DFT results

compound, symmetry, case, method, average outward breathing displacement of the defect's nearest neighbours [Å], maximum atomic displacement in the host lattice [Å]
tetragonal CaZrIr2, P4/mmm, "V_Ca[0] center, 32-atom host supercell", r²SCAN, -0.043, 0.245
tetragonal PdCu2, I4/mmm, "V_Cu[0] center, 27-atom host supercell", r²SCAN, -0.033, 0.197
tetragonal SrPd2GaSn, P4/nmm, "V_Pd[0] center (4-fold site), 30-atom host supercell", GGA-PBEsol, -0.181, 0.214
CrTi2ZrN4, I4/mmm, "neutral Zr vacancy, 32-atom cell", r²SCAN, 0.001, 0.181